Calculated properties

With PET-OMat-S (machine-learned potential), we obtain for Mg$_{\mathrm{Sc}}$ in SrScSb [P4/nmm, no. 129] (1-in-8 replacement) a substitutional energy of 0.49 eV. With r2SCAN meta-GGA, we obtain for M-ErTaO$_4$ a K/μ of 2.15, a longitudinal wave velocity of 5.43 km s⁻¹, a transverse sound velocity of 2.91 km s⁻¹, an average speed of sound of 3.25 km s⁻¹, a Debye characteristic temperature of 423 K and a minimum lattice thermal conductivity of 1.2 W m-1 K-1. Calculations on Pr$_3$TaO$_7$ [Cmcm, no. 63] with r2SCAN shifted to the HSE06 gap (remark: 4f levels left out) yield a threshold energy for direct absorption of 1 per micrometer of 5.33 eV, a calculated onset–gap separation (E$_{onset}$ − E$_{gap}$) of 0.36 eV, a threshold energy for direct absorption of 10 per micrometer of 5.67 eV, an absorption coefficient at 589 nm from direct transitions of 0.00 per μm and a limiting efficiency of a 0.5-micrometre-thick solar cell based on the direct absorption spectrum of 0.0 %. Calculations on half-Heusler NbCoSb with r2SCAN meta-GGA yield a shear modulus of 59 GPa and an elastic modulus of 157 GPa. Calculations on L12 Fe$_3$Al with r2SCAN meta-GGA yield a real part of the relative permittivity at 633 nm of -15 and an imaginary permittivity ε″ at 633 nm of 27. With HSE06 hybrid DFT, we obtain for a neutral P-on-Sb antisite in Ga3AlP3Sb [Pmm2] (32-atom cell, from the pure elements) (remark: doubtful: it includes the strain energy of another functional's geometry) a formation enthalpy of -0.78 eV. Calculations on LiTl(CO3)2 [R-3] with r2SCAN shifted to the HSE06 gap yield a refractive index perpendicular to the c axis at 589 nm of 2.02 and a n$_c$(589 nm) of 1.73. Calculations on Ba$_2$MnNpS$_5$ [Cmc2$_1$, no. 36] with r2SCAN+rVV10 yield an electron effective mass m* of 11.00 m_e. With DFT-LDA, we obtain for Ir2NiAu2 [R-3m] a net spin moment of 0.04 μB/atom. With r2SCAN meta-GGA, we obtain for TiCo2Al5 [I4/mmm] a c$_{33}$ of 222.5 GPa, a c$_{44}$ of 115.6 GPa, a Poisson's ratio ν$_H$ in the Hill approximation of 0.205, a longitudinal wave speed c$_L$ in a polycrystal of 7.785 km s⁻¹, an aggregate shear-wave velocity V$_S$ of 4.742 km s⁻¹ and a Debye temperature from elastic wave velocities of 654.8 K. With r2SCAN meta-GGA, we obtain for Ag3TiS4 [I-42m] a real part of the relative permittivity at 633 nm of 7.6 and an imaginary permittivity ε″ at 633 nm of 1.3. Calculations on Al$_{\mathrm{Si}}$ in K$_2$Si$_2$O$_5$ [Cc, no. 9] (4a site at (0.1, 0.27, 0.22)) with r2SCAN with HSE06 band edges yield a zero-phonon energy for electron capture at a centre of charge 0 of 4.23 eV, a Franck-Condon shift d$_{FC}$ for capture of an electron by a center of charge 0 of 1.40 eV, a ⟨ħω⟩ (e⁻ capture, initial q = 0) of 65 meV, a classical electron capture barrier ΔE$_b$ (initial charge 0) of 1.43 eV, an emission peak energy for radiative electron capture in charge state 0 of 2.83 eV and an emission FWHM at room temperature for electron capture in charge state 0 of 0.77 eV. With r2SCAN meta-GGA, we obtain for Cu2ZnSnS4 [I-42m] a mean Bader charge on copper atoms of 0.53 e, a mean Bader charge on zinc atoms of 0.95 e, a mean Bader charge on tin atoms of 1.53 e and a mean Bader charge on sulfur atoms of -0.89 e. Calculations on Rb2Cs2HFBr2 [No. 10] with DD-RSH-CAM yield a calculated energy band gap of 6.39 eV. With r2SCAN+rVV10, we obtain for Ag$_2$PbNpCl$_8$ [P$\bar{1}$, no. 2] a convex hull distance ΔE$_{hull}$ of 47 meV per atom, an atomization energy per atom of 3.53 eV/atom, a density of 4.84 g cm⁻³ and a formation energy per atom including spin-orbit coupling of -1.432 eV/atom. Calculations on In4IBr3 [Cmmm] with r2SCAN+rVV10 yield an E(VB) − E(VB−1) of 0.08 eV. With HSE06 hybrid DFT, we obtain for S$_{\mathrm{O}}$-O$_{\mathrm{i}}$ in monoclinic HfO$_2$ [P2$_1$/c, no. 14] (remark: S_O–O_i(+6) has rearranged away from the named sites; S_O–O_i(+6) may not be converged) a magnetic moment (q = +6) of 0 μB. Calculations on LiBaHoS3 [Cmcm] with r2SCAN meta-GGA yield an E(VB) − E(VB−1) of 0.00 eV. Calculations on full-Heusler TiFe$_2$Sn (+1.8% shear deformation between [001] and [110]) with r2SCAN meta-GGA yield a total energy per atom referenced to zero strain of 1.766 meV per atom and a shear component of the stress tensor of 2.340 GPa. Calculations on Pb2CdTeO6 [C2/c] (at 300 K) with r2SCAN meta-GGA yield a lattice thermal conductivity κ$_L$ in the a direction of 1.2 W m-1 K-1, a b-direction phonon thermal conductivity k$_{ph}$ of 1.2 W m-1 K-1 and a phonon thermal conductivity parallel to c of 1.4 W m-1 K-1. Calculations on electrons in SrYAuTe3 [P21/m] with r2SCAN + spin-orbit coupling (remark: The undoped crystal's own electrons and holes change the coefficient by 10 μV/K or more up to 10¹⁸ per cm³ at 600 K and up to 10¹⁹ at 900 K, and the second set's often at heavier doping and lower temperature too. Those values hang on the gap, and on giving electrons and holes the same relaxation time. r2SCAN usually makes a gap too narrow. HSE06 gives these bands a gap of 0.79 eV) yield a S at carrier concentration 1e+18 cm⁻³ and T = 900 K of -142 μV/K, a S at carrier concentration 1e+19 cm⁻³ and T = 900 K of -312 μV/K and a S at carrier concentration 1e+20 cm⁻³ and T = 900 K of -168 μV/K. Calculations on Mg$_7$SiN$_6$ [Ibam, no. 72] with r2SCAN meta-GGA yield a pressure shift rate of the highest-frequency vibrational mode of 8.0 cm-1/GPa, a −d ln ω$_{max}$/d ln V of 1.18, a minimum phonon Gruneisen parameter with a low-frequency cutoff of 50 cm-1 of 0.2 and a bulk modulus of elasticity of 128 GPa. With DD-r2SCANH, we obtain for CsPdO6Br [P312] (+2.25% biaxial strain in the (11-20) plane, other dimensions held) a calculated energy band gap of 3.71 eV. Calculations on Cs2TeN2 [R-3m] with AM05 yield a hole eff. mass (directional harmonic avg.) of 1.488 m_e, a G$_H$ of 6.43 GPa, a VRH-averaged elastic modulus E of 16.29 GPa, a c$_{11}$ of 18.39 GPa and a c$_{12}$ of 8.65 GPa.